Simulation summary

We ran r²SCAN on Au2Y (space group Cmcm) and found that its field gradient Vzz (Y) is -1.20 ×10²¹ V/m² and its field gradient's asymmetry (Y) is 0.80.
When FeHf4S8 (space group C2/m) is calculated with r²SCAN, the field gradient Vzz (Fe) is 7.44 ×10²¹ V/m² and the field gradient's asymmetry (Fe) is 0.54.
We ran r²SCAN on AuCuSb4 (space group P2_1/c) and found that its field gradient Vzz (Cu) is -0.84 ×10²¹ V/m², its field gradient's asymmetry (Cu) is 0.21, its quadrupole coupling size (Cu) is 4.48 MHz and its highest NQR line (Cu) is 2.25 MHz.
We ran r²SCAN on La2Cu3SnGe4 (space group P-4m2) and found that its field gradient Vzz (La) is 3.67 ×10²¹ V/m², its field gradient's asymmetry (La) is 0.76, its quadrupole coupling size (La) is 18.3 MHz, its highest NQR line (La) is 3.68 MHz, its field gradient Vzz (Sn) is -11.8 ×10²¹ V/m² and its field gradient's asymmetry (Sn) is 0.00.
When AgBaLaTe3 (space group P2_1/m) is calculated with r2SCAN+rVV10, the field gradient Vzz (La) is -2.07 ×10²¹ V/m², the field gradient's asymmetry (La) is 0.59, the quadrupole coupling size (La) is 10.3 MHz and the highest NQR line (La) is 2.13 MHz.
When C7H14BrNO (space group P-1) is calculated with r2SCAN+rVV10, the field gradient Vzz (O) is -19.1 ×10²¹ V/m², the field gradient's asymmetry (O) is 0.85, the quadrupole coupling size (O) is 11.8 MHz, the highest NQR line (O) is 3.20 MHz, the field gradient Vzz (N) is -2.59 ×10²¹ V/m² and the field gradient's asymmetry (N) is 0.29.
We ran r²SCAN on CaN6Zr5 (space group C2/m) and found that its field gradient Vzz (Ca) is -0.31 ×10²¹ V/m², its field gradient's asymmetry (Ca) is 0.46, its quadrupole coupling size (Ca) is 0.301 MHz and its highest NQR line (Ca) is 0.063 MHz.
When La2NiTe (space group R-3m) is calculated with r2SCAN+rVV10, the field gradient Vzz (La) is -7.64 ×10²¹ V/m², the field gradient's asymmetry (La) is 0.00, the quadrupole coupling size (La) is 38.0 MHz, the highest NQR line (La) is 8.15 MHz, the field gradient Vzz (Ni) is -1.15 ×10²¹ V/m² and the field gradient's asymmetry (Ni) is 0.00.
We ran r²SCAN on BaZn11 (space group I4_1/amd) and found that its field gradient Vzz (Ba) is -0.83 ×10²¹ V/m², its field gradient's asymmetry (Ba) is 0.00, its quadrupole coupling size (Ba) is 4.73 MHz and its highest NQR line (Ba) is 2.36 MHz.
When BFe2Nb (space group Cmcm) is calculated with r²SCAN, the field gradient Vzz (B) is 0.07 ×10²¹ V/m², the field gradient's asymmetry (B) is 0.71, the quadrupole coupling size (B) is 0.067 MHz and the highest NQR line (B) is 0.036 MHz.
When C10H6Br2O (space group P2_12_12_1) is calculated with r2SCAN+rVV10, the field gradient Vzz (O) is 15.2 ×10²¹ V/m², the field gradient's asymmetry (O) is 0.74, the quadrupole coupling size (O) is 9.39 MHz and the highest NQR line (O) is 2.59 MHz.
When AlB2Ir5Y2 (space group P4/mbm) is calculated with r²SCAN, the field gradient Vzz (B) is 0.19 ×10²¹ V/m² and the field gradient's asymmetry (B) is 0.93.
When ScNiAl (space group Pnma) is calculated with r²SCAN, the field gradient Vzz (Sc) is 2.21 ×10²¹ V/m², the field gradient's asymmetry (Sc) is 0.24, the quadrupole coupling size (Sc) is 11.8 MHz, the highest NQR line (Sc) is 2.51 MHz, the field gradient Vzz (Ni) is 5.64 ×10²¹ V/m² and the field gradient's asymmetry (Ni) is 0.98.
When AgCuLa2Si2 (space group P-6m2) is calculated with r²SCAN, the field gradient Vzz (La) is -2.55 ×10²¹ V/m², the field gradient's asymmetry (La) is 0.00, the quadrupole coupling size (La) is 12.7 MHz, the highest NQR line (La) is 2.72 MHz, the field gradient Vzz (Cu) is 8.32 ×10²¹ V/m² and the field gradient's asymmetry (Cu) is 0.00.
We ran r²SCAN on Co3GeSi2 (space group P6/mmm) and found that its field gradient Vzz (Co) is -4.82 ×10²¹ V/m², its field gradient's asymmetry (Co) is 0.35, its quadrupole coupling size (Co) is 49.0 MHz, its highest NQR line (Co) is 10.4 MHz, its field gradient Vzz (Ge) is 31.0 ×10²¹ V/m² and its field gradient's asymmetry (Ge) is 0.00.
We ran r²SCAN on Ga6MgRu5 (space group Immm) and found that its field gradient Vzz (Mg) is 1.24 ×10²¹ V/m², its field gradient's asymmetry (Mg) is 0.72, its quadrupole coupling size (Mg) is 5.96 MHz and its highest NQR line (Mg) is 1.65 MHz.
We ran r²SCAN on Sc2RuCuGa4 (space group Amm2) and found that its field gradient Vzz (Ru) is -2.58 ×10²¹ V/m², its field gradient's asymmetry (Ru) is 0.41, its quadrupole coupling size (Ru) is 28.7 MHz, its highest NQR line (Ru) is 8.33 MHz, its field gradient Vzz (Cu) is 3.58 ×10²¹ V/m² and its field gradient's asymmetry (Cu) is 0.32.
When W2Ni6Ru (space group C2/m) is calculated with r²SCAN, the field gradient Vzz (W) is -3.16 ×10²¹ V/m², the field gradient's asymmetry (W) is 0.52, the field gradient Vzz (Ru) is -6.21 ×10²¹ V/m², the field gradient's asymmetry (Ru) is 0.07, the quadrupole coupling size (Ru) is 69.0 MHz and the highest NQR line (Ru) is 20.7 MHz.
We ran r2SCAN+rVV10 on BaIrAuSb2 (space group P4/nmm) and found that its field gradient Vzz (Ba) is 1.24 ×10²¹ V/m², its field gradient's asymmetry (Ba) is 0.00, its quadrupole coupling size (Ba) is 7.08 MHz and its highest NQR line (Ba) is 3.54 MHz.
We ran r2SCAN+rVV10 on C10H22Cl2CuN2O8S2 (space group P-1) and found that its field gradient Vzz (N) is -5.79 ×10²¹ V/m², its field gradient's asymmetry (N) is 0.27, its quadrupole coupling size (N) is 2.86 MHz, its highest NQR line (N) is 2.34 MHz, its field gradient Vzz (Cu) is -3.14 ×10²¹ V/m² and its field gradient's asymmetry (Cu) is 0.16.
We ran r²SCAN on PdAg2F (space group P4/mmm) and found that its field gradient Vzz (Ag) is -2.66 ×10²¹ V/m², its field gradient's asymmetry (Ag) is 0.00, its field gradient Vzz (F) is 2.56 ×10²¹ V/m² and its field gradient's asymmetry (F) is 0.00.
When Ca2Ni3P4 (space group P-4m2) is calculated with r²SCAN, the field gradient Vzz (Ca) is 0.49 ×10²¹ V/m², the field gradient's asymmetry (Ca) is 0.32, the quadrupole coupling size (Ca) is 0.480 MHz and the highest NQR line (Ca) is 0.102 MHz.
We ran r2SCAN+rVV10 on antiperovskite InNPr3 (space group Pm-3m) and found that its field gradient Vzz (In) is 0.00 ×10²¹ V/m² and its field gradient Vzz (N) is 0.00 ×10²¹ V/m².
When RbS3U (space group Pm-3m) is calculated with r2SCAN+rVV10, the field gradient Vzz (Rb) is 0.00 ×10²¹ V/m², the field gradient Vzz (U) is 0.00 ×10²¹ V/m², the field gradient Vzz (S) is 0.183 ×10²¹ V/m², the field gradient's asymmetry (S) is 0.00, the quadrupole coupling size (S) is 0.307 MHz and the highest NQR line (S) is 0.154 MHz.
When Br2SiY2 (space group R-3m) is calculated with r2SCAN+rVV10, the field gradient Vzz (Y) is 1.04 ×10²¹ V/m², the field gradient's asymmetry (Y) is 0.00, the field gradient Vzz (Si) is -0.35 ×10²¹ V/m², the field gradient's asymmetry (Si) is 0.00, the field gradient Vzz (Br) is -1.98 ×10²¹ V/m² and the field gradient's asymmetry (Br) is 0.00.
We ran r²SCAN on CdGePt5 (space group P4/mmm) and found that its field gradient Vzz (Cd) is 0.41 ×10²¹ V/m², its field gradient's asymmetry (Cd) is 0.00 and its field gradient's asymmetry (Ge) is 0.00.
When Cu2F9Ni (space group C2) is calculated with r2SCAN+U, the field gradient Vzz (Cu) is 0.81 ×10²¹ V/m², the field gradient's asymmetry (Cu) is 0.13, the quadrupole coupling size (Cu) is 4.32 MHz, the highest NQR line (Cu) is 2.17 MHz, the field gradient Vzz (Ni) is -15.6 ×10²¹ V/m² and the field gradient's asymmetry (Ni) is 0.18.
We ran r²SCAN on Y2Ag5F12 (space group C2/m) and found that its field gradient Vzz (Y) is 11.0 ×10²¹ V/m² and its field gradient's asymmetry (Y) is 0.10.
When MnIr3 (space group Pmmn) is calculated with r²SCAN, the field gradient Vzz (Mn) is -0.50 ×10²¹ V/m², the quadrupole coupling size (Mn) is 3.99 MHz and the highest NQR line (Mn) is 1.17 MHz.
We ran r²SCAN on CaMoN2 (space group P6_3/mmc) and found that its field gradient Vzz (Ca) is -4.11 ×10²¹ V/m², its field gradient's asymmetry (Ca) is 0.00, its quadrupole coupling size (Ca) is 4.06 MHz, its highest NQR line (Ca) is 0.870 MHz, its field gradient Vzz (Mo) is -5.02 ×10²¹ V/m² and its field gradient's asymmetry (Mo) is 0.00.
When LiNa3Pa2Se6 (space group C2/m) is calculated with r2SCAN+rVV10, the field gradient Vzz (Li) is 0.016 ×10²¹ V/m², the field gradient's asymmetry (Li) is 0.17, the quadrupole coupling size (Li) is 0.015 MHz and the highest NQR line (Li) is 0.008 MHz.
When CaMgZn2Al (space group I-4m2) is calculated with r²SCAN, the field gradient Vzz (Ca) is 1.15 ×10²¹ V/m², the field gradient's asymmetry (Ca) is 0.00, the quadrupole coupling size (Ca) is 1.13 MHz, the highest NQR line (Ca) is 0.243 MHz, the field gradient Vzz (Mg) is -0.14 ×10²¹ V/m² and the field gradient's asymmetry (Mg) is 0.00.